Calculations on W15Sc16AgN48 (P1, #1) with r²SCAN yield a density of 7.59 g/cm³ and a cohesive energy of 6.20 eV/atom.
With r²SCAN, we obtain for ZnAu2Ba8 (P1, #1) a density of 4.86 g/cm³.
With r²SCAN, we obtain for ZrTaNb4Sn2 (P-4m2) a density of 9.52 g/cm³, a cohesive energy of 5.92 eV/atom and a states at Fermi level of 1.496 per eV per atom.
Calculations on AuLiS (Cmcm, #63) with HSE yield a density of 5.743 g/cm³, a mean distance to the nearest neighbour of 2.344 Å, a lattice constant a of 4.490 Å, a lattice constant b of 10.31 Å, a lattice constant c of 5.893 Å and a mean distance from S to its 4 nearest neighbours of 2.354 Å.
With r²SCAN, we obtain for ZnK4Te3 (P2_1/m, #11) (ISPIN = 1) a density of 3.08 g/cm³ and a cohesive energy of 2.56 eV/atom.
With r²SCAN, we obtain for Ruddlesden-Popper HfSr2O4 (I4/mmm, #139) a density of 6.51 g/cm³, an energy above competing phases of 25 meV/atom and a cohesive energy of 6.48 eV/atom.
With r2SCAN+rVV10, we obtain for MoSn2O4 (P4_2/m, #84) a density of 6.20 g/cm³, an energy above competing phases of 44 meV/atom and a cohesive energy of 5.19 eV/atom.
Calculations on Cs4Si2As3P (Cm, #8) with r²SCAN yield a density of 3.949 g/cm³, a mean distance to the nearest neighbour of 2.833 Å, a lattice constant a of 16.27 Å, a lattice constant b of 6.385 Å, a lattice constant c of 7.646 Å and a β of the conventional cell of 116.7 °.